Calculated properties

Ag2CdSiTeSe3 (space group Cm) was studied in HSE06 hybrid DFT, where its total spin moment equals 0.00 μB/formula unit. Within r²SCAN+rVV10, Ag$_2$BeSnSe$_4$ (space group I$\bar{4}$) is found to have a total spin moment of 0.00 μB/formula unit. Ca$_3$Pr$_3$Si$_4$ (space group Amm2) was studied in r2SCAN meta-GGA (remark: 4f moments left out), where its total spin moment equals 0.00 μB/formula unit. Within r2SCAN meta-GGA, CoPt$_4$Ni$_8$ (space group C2/m) (remark: another spin order may be lower) is found to have a total spin moment of 9.69 μB/formula unit. Within r²SCAN+U, magnesia (space group I4/m) is found to have a total spin moment of 0.00 μB/formula unit. MoNiSi (space group F$\bar{4}$3m) was studied in rSCAN (remark: another spin order may be lower), where its total spin moment equals 1.86 μB/formula unit. Within DFT (PBE), CrVCN (space group Cm) (remark: not the ground state) is found to have a total spin moment of 0.00 μB/formula unit. Within r²SCAN+U, CoTcO$_4$ (space group C2/m) is found to have a total spin moment of 0.00 μB/formula unit.